{"formula": "C14H10Cl4FeO2S7", "sg": "P-1", "xc": "rVV10", "unit cell volume [Å³]": 1067, "number of formula units Z": 2, "volume per atom [Å³]": 14.04}